DFT results

GaSi<sub>64</sub> (P-43m, No. 215) was studied in r2SCAN, where its gallium 4s density of states at the Fermi energy per eV per gallium atom equals 0.023, its gallium 4p density of states at the Fermi energy per eV per gallium atom equals 0.10 and its silicon 3p density of states at the Fermi energy per eV per silicon atom equals 0.059.
AsO<sub>6</sub>PtSr (P312, No. 149) was studied in r2SCAN, where its strontium 4d density of states at the Fermi energy per eV per strontium atom equals 0.024, its platinum 5d density of states at the Fermi energy per eV per platinum atom equals 1.05, its arsenic 4s density of states at the Fermi energy per eV per arsenic atom equals 0.008, its arsenic 4p density of states at the Fermi energy per eV per arsenic atom equals 0.020 and its oxygen 2p density of states at the Fermi energy per eV per oxygen atom equals 0.33.
La4In5Ge2 (P2/m) was studied in r2SCAN, where its lanthanum 5d density of states at the Fermi energy per eV per lanthanum atom equals 0.78, its lanthanum 4f density of states at the Fermi energy per eV per lanthanum atom equals 0.073, its indium 5s density of states at the Fermi energy per eV per indium atom equals 0.050, its indium 5p density of states at the Fermi energy per eV per indium atom equals 0.38, its germanium 4s density of states at the Fermi energy per eV per germanium atom equals 0.021 and its germanium 4p density of states at the Fermi energy per eV per germanium atom equals 0.16.
Nb3V8In (P3m1) was studied in r2SCAN, where its niobium 4d density of states at the Fermi energy per eV per niobium atom equals 0.76, its vanadium 3d density of states at the Fermi energy per eV per vanadium atom equals 1.00, its indium 5s density of states at the Fermi energy per eV per indium atom equals 0.012 and its indium 5p density of states at the Fermi energy per eV per indium atom equals 0.18.
Within r2SCAN, Al<sub>4</sub>Ca<sub>2</sub>MgZn<sub>3</sub> (P-4m2, No. 115) is found to have a calcium 3d density of states at the Fermi energy per eV per calcium atom of 0.34, a zinc 3d density of states at the Fermi energy per eV per zinc atom of 0.012 and an aluminum 3p density of states at the Fermi energy per eV per aluminum atom of 0.57.
Within r2SCAN, Mg<sub>2</sub>Zn (I4/mcm, No. 140) is found to have a zinc 3d density of states at the Fermi energy per eV per zinc atom of 0.006.
Within r2SCAN, MnMoNbW (F-43m, No. 216) is found to have a niobium 4d density of states at the Fermi energy per eV per niobium atom of 0.24, a tungsten 5d density of states at the Fermi energy per eV per tungsten atom of 0.18, a molybdenum 4d density of states at the Fermi energy per eV per molybdenum atom of 0.28 and a manganese 3d density of states at the Fermi energy per eV per manganese atom of 0.30.
Within r2SCAN, Ga<sub>3</sub>PtSc<sub>4</sub> (P4/mmm, No. 123) is found to have a scandium 3d density of states at the Fermi energy per eV per scandium atom of 0.45, a platinum 5d density of states at the Fermi energy per eV per platinum atom of 0.21, a gallium 4s density of states at the Fermi energy per eV per gallium atom of 0.041 and a gallium 4p density of states at the Fermi energy per eV per gallium atom of 0.16.
YSc2P3 (P-3m1) was studied in r2SCAN, where its yttrium 4d density of states at the Fermi energy per eV per yttrium atom equals 0.11, its scandium 3d density of states at the Fermi energy per eV per scandium atom equals 0.10 and its phosphorus 3p density of states at the Fermi energy per eV per phosphorus atom equals 0.081.
Within r2SCAN, Ca2Pt3GaSi4 (P-4m2) is found to have a calcium 3d density of states at the Fermi energy per eV per calcium atom of 0.28, a platinum 5d density of states at the Fermi energy per eV per platinum atom of 0.23, a gallium 4s density of states at the Fermi energy per eV per gallium atom of 0.065, a gallium 4p density of states at the Fermi energy per eV per gallium atom of 0.17 and a silicon 3p density of states at the Fermi energy per eV per silicon atom of 0.36.
CaSc<sub>5</sub>Se<sub>6</sub> (C2/m, No. 12) was studied in r2SCAN, where its calcium 3d density of states at the Fermi energy per eV per calcium atom equals 0.24, its scandium 3d density of states at the Fermi energy per eV per scandium atom equals 1.01 and its selenium 4p density of states at the Fermi energy per eV per selenium atom equals 0.057.
Within r2SCAN, Mg<sub>5</sub>Sc (P4/mmm, No. 123) is found to have a scandium 3d density of states at the Fermi energy per eV per scandium atom of 1.20.
Within r2SCAN, La2RhIn8 (P4/mmm) is found to have a lanthanum 5d density of states at the Fermi energy per eV per lanthanum atom of 0.47, a lanthanum 4f density of states at the Fermi energy per eV per lanthanum atom of 0.13, a rhodium 4d density of states at the Fermi energy per eV per rhodium atom of 0.36, an indium 5s density of states at the Fermi energy per eV per indium atom of 0.073 and an indium 5p density of states at the Fermi energy per eV per indium atom of 0.25.
Ba<sub>4</sub>Ga<sub>3</sub>Si (Pmm2, No. 25) was studied in r2SCAN, where its barium 5d density of states at the Fermi energy per eV per barium atom equals 0.38, its gallium 4s density of states at the Fermi energy per eV per gallium atom equals 0.015, its gallium 4p density of states at the Fermi energy per eV per gallium atom equals 0.41 and its silicon 3p density of states at the Fermi energy per eV per silicon atom equals 0.13.
Within r2SCAN, Au<sub>4</sub>Sb (I4/m, No. 87) is found to have a gold 5d density of states at the Fermi energy per eV per gold atom of 0.079, an antimony 5s density of states at the Fermi energy per eV per antimony atom of 0.039 and an antimony 5p density of states at the Fermi energy per eV per antimony atom of 0.41.
Within r2SCAN, La<sub>2</sub>ScZn<sub>3</sub> (P6<sub>3</sub>/mmc, No. 194) is found to have a lanthanum 5d density of states at the Fermi energy per eV per lanthanum atom of 1.24, a lanthanum 4f density of states at the Fermi energy per eV per lanthanum atom of 0.12, a scandium 3d density of states at the Fermi energy per eV per scandium atom of 1.35 and a zinc 3d density of states at the Fermi energy per eV per zinc atom of 0.012.
AsB<sub>2</sub>Ir<sub>5</sub>Mg<sub>2</sub> (P4/mbm, No. 127) was studied in r2SCAN, where its iridium 5d density of states at the Fermi energy per eV per iridium atom equals 0.31, its boron 2p density of states at the Fermi energy per eV per boron atom equals 0.090, its arsenic 4s density of states at the Fermi energy per eV per arsenic atom equals 0.14 and its arsenic 4p density of states at the Fermi energy per eV per arsenic atom equals 0.25.
Ga<sub>2</sub>Pt<sub>2</sub>SrY (P-3m1, No. 164) was studied in r2SCAN, where its strontium 4d density of states at the Fermi energy per eV per strontium atom equals 0.35, its yttrium 4d density of states at the Fermi energy per eV per yttrium atom equals 0.50, its platinum 5d density of states at the Fermi energy per eV per platinum atom equals 0.23, its gallium 4s density of states at the Fermi energy per eV per gallium atom equals 0.032 and its gallium 4p density of states at the Fermi energy per eV per gallium atom equals 0.76.
Within r2SCAN, GeIrMn<sub>2</sub> (P4/mmm, No. 123) is found to have a manganese 3d density of states at the Fermi energy per eV per manganese atom of 0.31, an iridium 5d density of states at the Fermi energy per eV per iridium atom of 0.37, a germanium 4s density of states at the Fermi energy per eV per germanium atom of 0.036 and a germanium 4p density of states at the Fermi energy per eV per germanium atom of 0.22.
Within r2SCAN, CoMnSn<sub>4</sub> (I4/m, No. 87) is found to have a manganese 3d density of states at the Fermi energy per eV per manganese atom of 0.23, a cobalt 3d density of states at the Fermi energy per eV per cobalt atom of 0.24, a tin 5s density of states at the Fermi energy per eV per tin atom of 0.042 and a tin 5p density of states at the Fermi energy per eV per tin atom of 0.14.
LaPt3In3 (P63/m) was studied in r2SCAN, where its lanthanum 5d density of states at the Fermi energy per eV per lanthanum atom equals 0.63, its lanthanum 4f density of states at the Fermi energy per eV per lanthanum atom equals 0.080, its platinum 5d density of states at the Fermi energy per eV per platinum atom equals 0.26, its indium 5s density of states at the Fermi energy per eV per indium atom equals 0.094 and its indium 5p density of states at the Fermi energy per eV per indium atom equals 0.43.
Within r2SCAN, Na<sub>3</sub>Pu<sub>2</sub>Se<sub>6</sub>V (C2/m, No. 12) is found to have a plutonium 6d density of states at the Fermi energy per eV per plutonium atom of 0.036, a plutonium 5f density of states at the Fermi energy per eV per plutonium atom of 0.58, a vanadium 3d density of states at the Fermi energy per eV per vanadium atom of 0.48 and a selenium 4p density of states at the Fermi energy per eV per selenium atom of 0.053.
Al<sub>2</sub>Ga<sub>9</sub>Y<sub>3</sub> (Immm, No. 71) was studied in r2SCAN, where its yttrium 4d density of states at the Fermi energy per eV per yttrium atom equals 0.33, its gallium 4s density of states at the Fermi energy per eV per gallium atom equals 0.063, its gallium 4p density of states at the Fermi energy per eV per gallium atom equals 0.14 and its aluminum 3p density of states at the Fermi energy per eV per aluminum atom equals 0.12.
Within r2SCAN, Ag<sub>5</sub>GaZn<sub>6</sub> (Immm, No. 71) is found to have a silver 4d density of states at the Fermi energy per eV per silver atom of 0.033, a zinc 3d density of states at the Fermi energy per eV per zinc atom of 0.005, a gallium 4s density of states at the Fermi energy per eV per gallium atom of 0.078 and a gallium 4p density of states at the Fermi energy per eV per gallium atom of 0.38.